According to PBE, MoSiAs (space group P4/nmm) has a unit cell volume of 93.43 Å³ and a number of atoms in the cell of 6.
According to r2SCAN, CeOS (space group P4/nmm) has a unit cell volume (Z = 2) of 100.3 Å³ and a volume per atom of 16.71 Å³.
According to PBEsol, Mg5Hf3 intermetallic (space group I4/mmm) has a volume of the conventional unit cell of 338.5 Å³ and a number of atoms in the cell of 16.
At the optB88-vdW level, TiCuB (space group Cmcm) shows a volume of the conventional unit cell (Z = 4) of 132.4 Å³.
At the r²SCAN+rVV10 level, potassium arsenide (K3As7) (space group P21/m) shows a unit-cell volume of 624.0 Å³ and a number of formula units Z of 2.
According to PBEsol, zinc iridium chloride (ZnIrCl6) (space group R-3) has a unit cell volume (hexagonal axes) of 486.0 Å³ and a number of atoms in the cell of 24.
According to r2SCAN, gallium iridium selenide (Ga2Ir3Se4) (space group P21/c) has a volume of the unit cell (36 atoms) of 660.2 Å³.
According to PBEsol, TiSiO4 (titanium orthosilicate) (space group P2) has a unit cell volume (Z = 3) of 286.4 Å³ and a volume per atom of 15.91 Å³.
According to r²SCAN+rVV10, K2Te2 (space group P-62m) has a unit-cell volume of 502.2 Å³ and a number of formula units Z of 3.
According to HSE06, Li2N3Br (space group P4/mbm) has a cell volume (12 atoms) of 177.5 Å³ and a volume per atom of 14.79 Å³.
According to r²SCAN+D3(BJ), SO2 (sulfur(IV) oxide) (space group P1) (remark: doubtful: two programs disagree under rVV10) has a unit-cell volume of 107.4 Å³ and a number of atoms in the cell of 6.
At the PET-OMat-S (machine-learned potential) level, sodium tantalum niobium oxide (Na2TaNbO6) (space group P4/mmm) shows a unit cell volume of 127.4 Å³, a number of atoms in the cell of 10 and a volume per atom of 12.74 Å³.